DFT results

Compound, Space group, Case, Functional, Remark, Result
RbZn4P3, P4/mmm, -, DFT-r2SCAN, -, high-frequency edge of the phonon DOS 326 1/cm; ⟨ω_ph⟩ 164 1/cm; Debye temperature from the first moment of the phonon density of states 315 K; largest gap in the vibrational density of states (VDOS) 0 1/cm; zero-point energy (ZPE) 30.5 meV/atom; isochoric specific heat capacity (298 K) 0.424 J/(g K)
Zn4Cu3Pt2, C2/m, -, DFT-r2SCAN, -, "Pt 5d electron count per atom (filled states) 9.4; platinum 5d band centre (filled states only, Fermi level at zero) -3.60 eV; Cu 3d electron count per atom (filled states) 9.8; copper 3d band centre (filled states only, Fermi level at zero) -3.11 eV; Zn 3d electron count per atom (filled states) 10; zinc 3d band centre (filled states only, Fermi level at zero) -7.67 eV"
cubic Ar(100)/cubic HoN(100), -, -, r2SCAN+rVV10, -, work of separation 0.185 J/m²; shortest nearest-neighbour distance across the interface 3.29 Å; interface dipole barrier -0.685 eV
CuNa2RbO2, I4/mmm, -, DFT-PBEsol, -, ΔE_f -1.10 eV per atom
Au4SrP2, R-3m, -, HISS, -, lowest Γ-point phonon frequency excluding acoustic modes (imaginary reported as negative) -103.6 1/cm
CaCuCrS3, P21/m, -, DFT-r2SCAN, -, CBM effective mass 2.50 m₀
MgAl2(AsO4)2(OH)2·8H2O, P-1, -, DFT-r2SCAN, -, ΔE_f -1.50 eV per atom
Al13P2, R-3m, -, DFT-HSE06, -, DOS within ~0.4 eV of E_F 0.315 states/eV per atom
SrTlTeI, R3m, -, r2SCAN+rVV10 shifted to the HSE06 gap, -, direct-transition absorption onset at α = 1 × 10⁴ cm⁻¹ 3.23 eV; calculated excess of the optical onset over the energy gap 0.28 eV; direct-transition absorption onset at α = 10 × 10⁴ cm⁻¹ 3.57 eV; absorption coefficient at 589 nm from direct transitions 0.00 per μm; ideal solar conversion efficiency of a 0.5 micron thick PV cell without phonon-assisted absorption 3.2 %
Ta0.5Hf0.5B2, P6/mmm, random alloy, DFT-r2SCAN, -, heat of mixing -6.2 meV/atom; regular-solution interaction parameter -0.074 eV per shared site; mass density 11.78 g/cm^3; (V − V_Vegard)/V_Vegard -0.3 %
ZnCuGe3P5, P1, temperature: 300, r2SCAN+rVV10, -, "largest eigenvalue of κ_lat (r2SCAN, phonon BTE, T = 300 K) 36.90 W/m-K; Tr(κ_L)/3 of the isotopically pure material at room temperature (BTE, r2SCAN functional) 38.56 W/m-K; Γ_4ph/Γ_total of heat-carrying phonons at room temperature (r2SCAN, BTE) 8.6 %; thermal-conductivity-weighted median phonon mean free path at room temperature from r2SCAN BTE calculations 351.3 nm; r2SCAN-BTE κ_l ∥ a at room temperature 35.30 W/m-K; phonon thermal conductivity along b at room temperature from r²SCAN Boltzmann transport calculations 35.34 W/m-K"
KCu2Mg2V3O12, C2/c, -, DFT-r2SCAN, -, first-neighbor distance r(V–O) 1.67 Å; first-neighbor distance r(Cu–O) 1.91 Å; first-neighbor distance r(Mg–O) 2.03 Å; first-neighbor distance r(K–O) 2.62 Å
Ba2Mg3F10, C2/m, interstitial Mg, r2SCAN with HSE06 band edges, further charges may be stable, zero-phonon transition energy for hole capture by the q = +1 defect 8.33 eV; relaxation energy for hole capture in charge state +1 2.02 eV; average phonon energy for hole capture in charge state +1 38 meV; lower-bound Huang-Rhys factor for capture of a hole by the defect with charge +1 52.7; classical barrier ΔE_b for non-radiative hole capture in the +1 charge state 4.93 eV; peak emission energy E_em for hole capture at charge +1 (if radiative) 6.31 eV
novgorodovaite (Ca2(C2O4)Cl2·2H2O), -, "vacant O site, lattice site 4h, frac. coords 0 0.19 0.5, host decomposition products as atomic reservoirs", r2SCAN with HSE06 band edges, -, defect formation energy E^f for a mid-gap Fermi level 1.65 eV
Hf2RuCu, Fm-3m, "+1.6% uniaxial strain along [110], other dimensions held", optB88-vdW, -, DOS within ~0.2 eV of E_F 0.771 states/eV per atom; avg. Fermi velocity v_F 3.678 10⁵ m/s
orthorhombic LaInO3(110)/monoclinic AlGa3N4(010) [wurtzite (11-20)] heterointerface, -, -, r2SCAN+rVV10 with HSE06 band edges, -, valence band offset (LaInO3 relative to AlGa3N4) -0.670 eV; conduction band offset (LaInO3 relative to AlGa3N4) -0.0527 eV